Calculated properties

CuPt-ordered Al$_{0.5}$Ga$_{0.5}$As was studied in GFN1-xTB (tight binding), where its volume of the unit cell (hexagonal axes, 12 atoms) equals 273.8 Å³ and its volume per atom equals 22.82 Å³.

Within DFT (PBE), ordered Zr$_{0.5}$Ti$_{0.5}$MoSi$_2$ (Pmm2) is found to have a volume of the unit cell (8 atoms) of 126.2 Å³.

Within DFT (PBEsol), TiV$_2$WSi$_2$ (Pm) is found to have a volume of the conventional unit cell (6 atoms) of 82.25 Å³ and a volume per atom of 13.71 Å³.

Within r2SCAN meta-GGA, Cm4Zr3TiO14 (R-3m) is found to have a cell volume V (hexagonal axes) of 889.0 Å³ and a number of atoms in the cell of 66.

Within PET-MAD-S 1.6 (machine-learned potential), ScIn$_3$N$_4$ (Pm$\bar{3}$m) is found to have a volume of the conventional unit cell of 98.17 Å³ and a number of formula units Z of 1.

W$_2$Al (I4/mmm) was studied in MACE-MPA-0 (machine-learned potential), where its conventional cell volume equals 92.71 Å³ and its number of atoms in the cell equals 6.

Within HSE06 hybrid DFT, Pt2PdB (Imma) is found to have a cell volume V of 216.2 Å³ and a number of atoms in the cell of 16.

NaRhZrO4 (Imma) was studied in r2SCAN meta-GGA, where its volume of the unit cell equals 357.0 Å³ and its number of atoms in the cell equals 28.

In3GaTe3Se (Immm) was studied in WC, where its unit cell volume (16 atoms) equals 440.9 Å³.

IrCuAl$_6$ (P$\bar{6}$m2) was studied in DFT-LDA, where its volume of the unit cell equals 119.7 Å³, its number of atoms in the cell equals 8 and its volume per atom equals 14.97 Å³.

Ta$_4$WRu$_3$ (P4/mmm) was studied in r2SCAN+SOC, where its unit cell volume equals 127.8 Å³, its number of formula units Z equals 1 and its volume per atom equals 15.98 Å³.

Within r2SCAN+D3(BJ), BaCaMg$_4$As$_4$ (Cmme) is found to have a volume of the conventional unit cell of 961.4 Å³, a number of formula units Z of 4 and a volume per atom of 24.03 Å³.